- KAg2CuO2 [I4/mmm], on the lattice of KNa2CuO2: r²SCAN mean NN distance 2.145 Å, average Ag-site bond length (4 nearest neighbors) 2.357 Å